First-principles data

We ran r²SCAN shifted to the HSE06 gap + SOC on Pb3Te2Cl2 (C2/m) and found that its calculated excess of the optical onset over the energy gap is 0.00 eV, its direct-transition absorption onset at α = 10 × 10⁴ cm⁻¹ is 1.75 eV, its α_dir(589 nm) is 39 per μm and its maximum theoretical PV efficiency for a 0.5-micrometer-thick absorber (direct absorption only) is 27.5 %.
When PdAu2F6 (P-1) is calculated with r²SCAN+rVV10 shifted to the HSE06 gap, the calculated excess of the optical onset over the energy gap is 0.12 eV, the direct-transition absorption onset at α = 10 × 10⁴ cm⁻¹ is 2.58 eV, the α_dir(589 nm) is 3.9 per μm and the maximum theoretical PV efficiency for a 0.5-micrometer-thick absorber (direct absorption only) is 21.5 %.
We ran r²SCAN+rVV10 shifted to the HSE06 gap on CuGaSnSe4 (I-4) and found that its calculated excess of the optical onset over the energy gap is 0.03 eV, its direct-transition absorption onset at α = 10 × 10⁴ cm⁻¹ is 2.15 eV, its α_dir(589 nm) is 8.9 per μm and its maximum theoretical PV efficiency for a 0.5-micrometer-thick absorber (direct absorption only) is 31.8 %.
When Ca2MgReN4 (Pmn21) is calculated with r²SCAN shifted to the HSE06 gap, the calculated excess of the optical onset over the energy gap is 0.06 eV, the direct-transition absorption onset at α = 10 × 10⁴ cm⁻¹ is 1.03 eV, the α_dir(589 nm) is 16 per μm and the maximum theoretical PV efficiency for a 0.5-micrometer-thick absorber (direct absorption only) is 28.5 %.
We ran r²SCAN+rVV10 shifted to the HSE06 gap on Na4Ra3Sb4 (Immm) and found that its calculated excess of the optical onset over the energy gap is 0.33 eV, its direct-transition absorption onset at α = 10 × 10⁴ cm⁻¹ is 2.27 eV, its α_dir(589 nm) is 9.2 per μm and its maximum theoretical PV efficiency for a 0.5-micrometer-thick absorber (direct absorption only) is 3.7 %.
When ordered Ba0.25Sr0.75MoO3 (P4/nmm) is calculated with r²SCAN+U shifted to the HSE06 gap, the calculated excess of the optical onset over the energy gap is 0.37 eV, the direct-transition absorption onset at α = 10 × 10⁴ cm⁻¹ is 1.22 eV, the α_dir(589 nm) is 15 per μm and the maximum theoretical PV efficiency for a 0.5-micrometer-thick absorber (direct absorption only) is 19.4 %.
We ran r²SCAN+rVV10 shifted to the HSE06 gap on CaHgUBr6 (P-31c) and found that its calculated excess of the optical onset over the energy gap is 0.17 eV, its direct-transition absorption onset at α = 10 × 10⁴ cm⁻¹ is 2.08 eV, its α_dir(589 nm) is 12 per μm and its maximum theoretical PV efficiency for a 0.5-micrometer-thick absorber (direct absorption only) is 18.7 %.
When BaSnRuO6 (P-31c) is calculated with r²SCAN shifted to the HSE06 gap, the calculated excess of the optical onset over the energy gap is 0.05 eV, the direct-transition absorption onset at α = 10 × 10⁴ cm⁻¹ is 2.44 eV, the α_dir(589 nm) is 5.8 per μm and the maximum theoretical PV efficiency for a 0.5-micrometer-thick absorber (direct absorption only) is 26.5 %.
When PbCPH6Cl3 (Pm) is calculated with r²SCAN shifted to the HSE06 gap + SOC, the calculated excess of the optical onset over the energy gap is 0.11 eV, the direct-transition absorption onset at α = 10 × 10⁴ cm⁻¹ is 3.31 eV, the α_dir(589 nm) is 1.1 per μm and the maximum theoretical PV efficiency for a 0.5-micrometer-thick absorber (direct absorption only) is 19.0 %.
We ran r²SCAN+U+rVV10 shifted to the HSE06 gap on AgFe2Cl8 (C2/m) and found that its calculated excess of the optical onset over the energy gap is 0.15 eV, its direct-transition absorption onset at α = 10 × 10⁴ cm⁻¹ is 1.50 eV, its α_dir(589 nm) is 18 per μm and its maximum theoretical PV efficiency for a 0.5-micrometer-thick absorber (direct absorption only) is 27.5 %.
We ran r²SCAN+rVV10 shifted to the HSE06 gap on YAuSnTe3 (P21/m) and found that its calculated excess of the optical onset over the energy gap is 0.25 eV, its direct-transition absorption onset at α = 10 × 10⁴ cm⁻¹ is 1.80 eV, its α_dir(589 nm) is 20 per μm and its maximum theoretical PV efficiency for a 0.5-micrometer-thick absorber (direct absorption only) is 23.5 %.
When C4H10AuO2PSe2 (Iba2) is calculated with r²SCAN+rVV10 shifted to the HSE06 gap, the calculated excess of the optical onset over the energy gap is 0.00 eV, the direct-transition absorption onset at α = 10 × 10⁴ cm⁻¹ is 2.58 eV, the α_dir(589 nm) is 0.00 per μm and the maximum theoretical PV efficiency for a 0.5-micrometer-thick absorber (direct absorption only) is 12.3 %.
We ran r²SCAN+rVV10 shifted to the HSE06 gap on Ca4AsCl5 (C2/m) and found that its calculated excess of the optical onset over the energy gap is 0.04 eV, its direct-transition absorption onset at α = 10 × 10⁴ cm⁻¹ is 3.82 eV, its α_dir(589 nm) is 0.00 per μm and its maximum theoretical PV efficiency for a 0.5-micrometer-thick absorber (direct absorption only) is 10.4 %.
We ran r²SCAN shifted to the HSE06 gap on Sc2Se3 (R-3) and found that its calculated excess of the optical onset over the energy gap is 0.36 eV, its direct-transition absorption onset at α = 10 × 10⁴ cm⁻¹ is 2.55 eV, its α_dir(589 nm) is 0.28 per μm and its maximum theoretical PV efficiency for a 0.5-micrometer-thick absorber (direct absorption only) is 15.8 %.
We ran r²SCAN shifted to the HSE06 gap on CaRuF5 (C2/c) and found that its calculated excess of the optical onset over the energy gap is 0.02 eV, its direct-transition absorption onset at α = 10 × 10⁴ cm⁻¹ is 4.10 eV, its α_dir(589 nm) is 0.00 per μm and its maximum theoretical PV efficiency for a 0.5-micrometer-thick absorber (direct absorption only) is 3.7 %.
When Sr2Mn2O5 (Ima2) is calculated with r²SCAN+U shifted to the HSE06 gap, the calculated excess of the optical onset over the energy gap is 0.11 eV, the α_dir(589 nm) is 0.00 per μm and the maximum theoretical PV efficiency for a 0.5-micrometer-thick absorber (direct absorption only) is 18.0 %.